Task: estimate the r2SCAN result for rhombohedral B6 Ca1 Ni12 (space group R-3m).
Answer: modulus of rigidity (G) 104 GPa, E 266 GPa, Poisson's ratio ν 0.27, calculated density 7.12 g cm⁻³, bulk modulus 195 GPa and AU 0.12

Q: What does r2SCAN give for tetragonal Co1 Rh3 Sc4 (space group P4/mmm)?
A: The ΔHf is -0.9 eV atom⁻¹.

Task: estimate the PBEsol result for a neutral Nb vacancy in Ta3Nb2 (space group I4/mmm) (25-atom cell).
Answer: density of electronic states g(E) within roughly 0.4 eV on either side of the Fermi level 1.329 states/eV per atom

Q: What does HSE06+D3 give for orthorhombic CHPNF5 (space group Pnma)?
A: The computed smallest direct band-gap energy Eg,dir is 9.12 eV, the calculated density is 1.94 g cm⁻³ and the energy above the lowest-energy combination of other phases is 208 meV per atom.

Task: estimate the r2SCAN result for monoclinic Co3 Mg1 Nb2 Sb3 (space group Cc).
Answer: atomic volume 17 Å3/atom

Q: What does PBEsol give for tetragonal Br2 Cl4 Rb2 S1 (space group I4/mmm)?
A: The computed minimum direct band gap is 2.060 eV.

Task: estimate the r2SCAN result for orthorhombic Na2 O4 Te1 (space group Pbcn) (300 K).
Answer: lattice thermal conductivity κL in the a direction 1.1 W/mK, κL along b 0.90 W/mK and lattice thermal conductivity κl in the c direction 2.2 W/mK

Task: estimate the PBEsol+DMFT result for cubic Fe5 Si3 (space group Im-3m).
Answer: largest lasting magnetic moment of any d shell in the paramagnetic regime 2.212 μB and largest instantaneous d-electron local moment 2.506 μB

Task: estimate the r2SCAN result for monoclinic Ca2 In3 Pt2 Zn1 (space group Cm).
Answer: ΔHf -0.8 eV atom⁻¹

Q: What does LDA give for cubic C1 Hf3 Zr1 (space group Pm-3m)?
A: The density of electronic states g(E) within roughly 0.2 eV on either side of the Fermi level is 1.147 states/eV per atom.

Task: estimate the r2SCAN result for Ba9Ge4O (space group I4/m).
Answer: atomic volume 36 Å3/atom

Task: estimate the r2SCAN result for hexagonal Ca1 Ga1 Ge1 Rh3 (space group P-6m2).
Answer: ε″ (interband, 3 eV) 7.3 and ε″ (interband, 5 eV) 6.2

Q: What does r2SCAN give for monoclinic O6 Pd1 Se2 (space group P21/c)?
A: The vib. free energy (50 K) is 72 meV per atom, the vib. free energy (100 K) is 71 meV per atom, the vib. free energy (200 K) is 61 meV per atom, the vib. free energy (298 K) is 45 meV per atom, the vib. free energy (600 K) is -39 meV per atom and the vib. free energy (1000 K) is -206 meV per atom.

Task: estimate the r2SCAN+rVV10 result for the (-111) surface of C18H20N4NiO6 (space group P-1) (ending in 2 H over 2 H and HO).
Answer: local moment on the nickel atoms nearest the surface 1.66 μB

Q: What does r2SCAN shifted to the HSE06 gap give for RbNTeO3F4 (space group P-1)?
A: The static refractive index n(0) is 1.61, the high-frequency dielectric constant ε∞ is 2.58, the 589 nm refractive index is 1.63, the zero-frequency electronic birefringence Δn(0) is 0.117, the double refraction for 589 nm light is 0.129 and the Abbe coefficient is 40.

Q: What does r2SCAN give for Cs4IrO4 (space group C2/m)?
A: The 1D u_rms(Cs) at 298 K is 0.140 Å, the 1D u_rms(Ir) at 298 K is 0.104 Å and the 1D u_rms(O) at 298 K is 0.145 Å.

Q: What does r2SCAN+rVV10 give for amorphous Ta52Si28Hf20 oxide (remark: a learned potential made the glass)?
A: The Cahill-Pohl minimum thermal conductivity at 300 K is 0.78 W/mK, the Cahill–Pohl κ_min(T → ∞) is 0.84 W/mK, the vL is 4.12 km s⁻¹ and the shear wave velocity is 2.31 km s⁻¹.

Task: estimate the r2SCAN result for orthorhombic Al1 La3 (space group Pmmn).
Answer: hyperbolic bandwidth 0.00 eV and interband ε2 averaged over 800–2500 nm 49

Q: What does r2SCAN+rVV10 give for monoclinic C9H13Cl2NO2 (space group P21)?
A: The atomic volume is 9 Å3/atom.

Task: estimate the r2SCAN + SOC result for orthorhombic Ba1 O3 Sn2 (space group Imma) (remark: The undoped crystal's own electrons and holes change the coefficient by 10 μV/K or more up to 10¹⁸ per cm³ at 900 K, and the second set's often at heavier doping and lower temperature too. Those values hang on the gap, and on giving electrons and holes the same relaxation time. r2SCAN usually makes a gap too narrow. HSE06 gives these bands a gap of 1.28 eV).
Answer: intrinsic S at T = 600 K (DOS scattering model) -283 μV K⁻¹ and intrinsic S at T = 900 K (DOS scattering model) -197 μV K⁻¹

Task: estimate the r2SCAN+rVV10 result for amorphous silicon aluminum strontium oxide (Si0.46Al0.29Sr0.25O1.605) (remark: a learned potential made the glass).
Answer: mass density (ρ) 3.161 g cm⁻³, E 75.997 GPa, avg. CN of cations 4.791, bond length (mean) 2.029 Å and formation energy per atom -3.175 eV atom⁻¹

Q: What does r2SCAN+rVV10 with HSE06 band edges give for Te vacancy in AgMg2InTe4 (space group I-42m) (in the growth that favours it most)?
A: The formation energy (EF = Eg/2) is 2.35 eV.

Task: estimate the r2SCAN result for monoclinic Au2 Pd3 Ti2 (space group C2/m).
Answer: computed band-gap energy (incl. SOC) 0.00 eV

Task: estimate the r2SCAN+rVV10 result for a substitutionally disordered alloy of Ag0.1Cu0.9GaTe2 (space group I-42d).
Answer: atomic volume 27 Å3/atom

Q: What does HSE06 give for monoclinic ordered SnTe0.75Se0.25 (space group C2)?
A: The atomic volume is 32 Å3/atom.

Q: What does HSE06 give for monoclinic Cu2 Hf3 Se8 Tl2 (space group C2/m)?
A: The HSE06 hole complexity factor is 4.3, the HSE06 hole effective mass along the lightest direction is 0.22 m0, the HSE06-calculated hole mass mh along the highest-mass direction is 31.31 m0, the HSE06 minimum direct VB1–VB2 splitting near the VBM is 0.22 eV, the assured hole complexity factor calculated with the HSE06 hybrid functional is 3.7 and the assured hole density-of-states effective mass (HSE06) is 1.06 m0.

Q: What does PET-OMat-S (machine-learned potential) give for tetragonal Mg6 O2 Os1 S6 (space group I4/mmm)?
A: The incompressibility is 72 GPa.

Task: estimate the r2SCAN+U result for monoclinic Cl6 K2 Na1 Np1 (space group P21/c).
Answer: magnitude of e²qQ/h at the Na site 0.324 MHz and highest zero-field quadrupole resonance frequency of the Na nuclei 0.170 MHz

Q: What does HSE06 give for cubic Ge1 Nb1 Ni1 (space group F-43m)?
A: The computed band-gap energy is 0.0 eV.

Q: What does MS0 give for Li2PbGeSe4 (space group I-42m)?
A: The directional harmonic mean hole mass ⟨1/mh*⟩⁻¹ is 0.460 m0.

Task: estimate the r2SCAN result for tetragonal scheelite LuNbO4.
Answer: atomic volume 12 Å3/atom

Q: What does r2SCAN give for monoclinic Al2 Au6 Sn1 (space group C2/m)?
A: The main component Vzz of the EFG tensor at Al is 1.45 ×10²¹ V/m², the ηQ(Al) is 0.36, the magnitude of e²qQ/h at the Al site is 5.13 MHz, the highest zero-field quadrupole resonance frequency of the Al nuclei is 1.50 MHz, the main component Vzz of the EFG tensor at Sn is 18.4 ×10²¹ V/m² and the ηQ(Sn) is 0.01.